r2SCAN predicts that a (10-10)-oriented surface of TmAuIn [P-62m] (terminated by In over Au and, on the other side, terminated by TmAuIn over In) has a mean surface energy of 1.36 J/m² and a mean tensile surface stress averaged over directions of 1.4 N/m.